Formula	Space group	Method	Result
Ga2Al3As5	C2	GGA-PBEsol	unit cell volume 455.5 Å³; number of formula units Z 2
hexagonal Sc2NF2Br	#187	DFT-LDA	unit cell volume 166.7 Å³; number of formula units Z 2; volume per atom 13.89 Å³
hexagonal MgZr6Sn	#187	GGA-PBEsol	unit cell volume (Z = 1) 172.7 Å³
monoclinic Ag2B2SSe3	#5	GGA-PBEsol	unit cell volume (16 atoms) 283.8 Å³
rhombohedral Be7C2N2	#160	r²SCAN	unit cell volume (hexagonal axes, 33 atoms) 225.1 Å³
triclinic Ga3AlN2P2	#1	r²SCAN	unit cell volume (8 atoms) 122.3 Å³
trigonal NaLaSnI3Br3	#143	r2SCAN+rVV10	unit cell volume 340.7 Å³; number of formula units Z 1; volume per atom 37.85 Å³
orthorhombic PdSn4	#68	GGA-PBEsol	unit cell volume 471.5 Å³; number of atoms in the cell 20